Computed values

crystal	space group	functional	result
hexagonal Mn3W4	P6/mmm, No. 191	r2SCAN	mean Bader charge (W) -0.01 e; mean Bader charge (Mn) 0.01 e
monoclinic AlZnNi3La	P2/m, No. 10	r2SCAN	mean Bader charge (La) 1.40 e; mean Bader charge (Ni) -0.81 e; mean Bader charge (Zn) -0.32 e; mean Bader charge (Al) 1.34 e
hexagonal Sn2NiZr3Hf3	P-62m, No. 189	r2SCAN	mean Bader charge (Hf) 0.88 e; mean Bader charge (Zr) 1.04 e; mean Bader charge (Ni) -2.28 e; mean Bader charge (Sn) -1.75 e
tetragonal Ga2MgSc	P4/mmm, No. 123	r2SCAN	mean Bader charge (Sc) 1.35 e; mean Bader charge (Mg) 1.49 e; mean Bader charge (Ga) -1.42 e